DFT results

crystal  space group  method  remark  magnetic moment [μB per formula unit]
EuCu5Al7  #44  r²SCAN  -  0.00
MoVP2I2  P-6m2  HSEsol  doubtful; another spin order may be lower  3.11